First-principles data

Nb<sub>6</sub>Ba<sub>3</sub>Si<sub>4</sub>O<sub>26</sub> (space group P-62m, no. 189), n-type conduction by r2SCAN + SOC -> Seebeck coefficient at 600 K (doping 1e+18 per cm³) -678 μV/K, Seebeck coefficient at 600 K (doping 1e+19 per cm³) -479 μV/K, Seebeck coefficient at 600 K (doping 1e+20 per cm³) -280 μV/K, Seebeck coefficient at 600 K (doping 1e+21 per cm³) -80 μV/K
Ru<sub>2</sub>CaC<sub>2</sub> (space group Fddd, no. 70) by r2SCAN -> interband ε2 (3 eV) 16, interband ε2 (5 eV) 8.6
CuPtMg<sub>2</sub> (space group Pmmm, no. 47) by r2SCAN -> mean Bader charge (Mg) 1.59 e, mean Bader charge (Pt) -1.94 e, mean Bader charge (Cu) -1.25 e
ordered BaS<sub>0.25</sub>Se<sub>0.75</sub> (space group Cmmm, no. 65), -1.2% (100) biaxial strain by PBEsol -> static permittivity 13.9
Bi<sub>3</sub>AgO<sub>6</sub> (space group P2/m, no. 10) by PBEsol -> lowest optical phonon at the zone centre (negative if imaginary) 53.65 cm⁻¹
Pt<sub>2</sub>RhV (space group Amm2, no. 38) by r2SCAN -> energy of formation -0.48 eV/atom
Ag<sub>2</sub>SrGeSeS<sub>3</sub> (space group P1, no. 1), n-type conduction by r2SCAN + SOC (remark: The undoped crystal's own electrons and holes change the coefficient by 10 μV/K or more up to 10¹⁸ per cm³ at 900 K, and the second set's often at heavier doping and lower temperature too. Those values hang on the gap, and on giving electrons and holes the same relaxation time. r2SCAN usually makes a gap too narrow. HSE06 gives these bands a gap of 1.25 eV) -> Seebeck coefficient at 900 K (doping 1e+18 per cm³) -434 μV/K, Seebeck coefficient at 900 K (doping 1e+19 per cm³) -346 μV/K, Seebeck coefficient at 900 K (doping 1e+20 per cm³) -183 μV/K, Seebeck coefficient at 900 K (doping 1e+21 per cm³) -85 μV/K
ZrScN<sub>2</sub> (space group P4/mmm, no. 123), (110) facet, top layer ZrScN2, then ZrScN2 by r2SCAN -> work function 2.04 eV
ScLaGe (space group I4/mmm, no. 139) by r2SCAN -> quadrupole coupling size (Sc) 7.48 MHz, highest NQR line (Sc) 1.58 MHz, field gradient Vzz (Ge) -0.50 ×10²¹ V/m², field gradient's asymmetry (Ge) 0.00, quadrupole coupling size (Ge) 2.36 MHz, highest NQR line (Ge) 0.393 MHz
CuSe2 on β-Ga2O3(100) by r2SCAN -> interface energy 0.85 J/m²
MgSiAsP (space group Cc, no. 9), C<sub>P</sub> center, in the growth limit that most favours this defect by r2SCAN with HSE06 band edges -> formation energy with Fermi level in mid gap 2.10 eV
BiCa<sub>4</sub>Br<sub>5</sub> (space group C2/m, no. 12) by G0W0@r2SCAN -> complexity factor of the holes by G0W0 3.1, hole mass by G0W0, in the lightest direction 0.23 mₑ, hole mass by G0W0, in the heaviest direction 6.34 mₑ, assured complexity factor of the holes by G0W0 3.1, assured density-of-states mass of the holes by G0W0 1.33 mₑ
Zr<sub>4</sub>C<sub>3</sub>P (space group R-3m, no. 166) by HSE06 -> lowest optical phonon at the zone centre (negative if imaginary) 119.2 cm⁻¹
Ni2RhSi6 (space group Immm) by PBEsol -> net moment 0.00 μB/atom
AsOF (space group P2<sub>1</sub>, no. 4) by HSE06 -> electronic permittivity 2.79, refractive index 1.67, birefringence 0.150, reflectance below the gap 0.063, electronic polarisability 4.27 Å³ per formula unit
zircon-type ScAsO<sub>4</sub> (space group I4<sub>1</sub>/amd, no. 141) by HSE06 -> calculated band gap 5.99 eV